First-principles data

* CdTe, under 4 GPa pressure: hybrid DFT (HSE06) calculated smallest direct gap 1.813 eV [expt.: CdTe (F-43m) at ambient pressure: band gap 1.5 eV (bulk)]